When W6AlGe (Pm-3, cubic) is calculated with r²SCAN, the R(450 nm) is 56 %, the R(550 nm) is 57 %, the R(633 nm) is 55 % and the R(650 nm) is 56 %.

When KSr(BH4)3 (Pna2_1, orthorhombic) is calculated with r²SCAN, the elastic tensor component C44 is 6.8 GPa, the elastic tensor component C55 is 10.1 GPa and the elastic tensor component C66 is 6.4 GPa.

When CuAlCr4S8 (F-43m, cubic) (for T = 300 K) is calculated with r²SCAN, the 50% thermal conductivity accumulation frequency at 100 nm grain size is 77 cm^-1 and the 90% thermal conductivity accumulation frequency at 100 nm grain size is 199 cm^-1.

We ran r²SCAN on ScTiNi (Pnma) and found that its R(450 nm) is 46 %, its R(550 nm) is 47 %, its R(633 nm) is 48 % and its R(650 nm) is 49 %.

We ran r²SCAN + SOC on mobile electrons in trirutile-type MgTa2O6 and found that its maximum PF/τ at 300 K is 16 ×10¹⁰ W/(m K² s), its maximum PF/τ at 600 K is 29 ×10¹⁰ W/(m K² s) and its maximum PF/τ at 900 K is 38 ×10¹⁰ W/(m K² s).

We ran PBEsol+SOC on Nb2In (I4/mmm, tetragonal) and found that its lowest zone-center optical phonon frequency (negative if imaginary) is 157.7 cm^-1.

We ran r²SCAN on Mg3Pd4Si (I4/mmm) and found that its V/N is 15.1 Å³ per atom.

When Ca2IrPtAl4 (Amm2) is calculated with r²SCAN, the real permittivity ε′ at 633 nm is -8.5 and the imaginary part of the relative permittivity at 633 nm is 9.3.